Calculated properties

Q: What does r2SCAN give for rhombohedral UB<sub>6</sub>O<sub>12</sub> in R-3?
A: The formation energy is -2.6 eV per atom.